Computed values

We ran TPSS on cubic Al4CdO8Zn (F-43m, No. 216) and found that its unit-cell volume is 571.3 Å³, its number of formula units Z is 4 and its volume per atom is 10.20 Å³.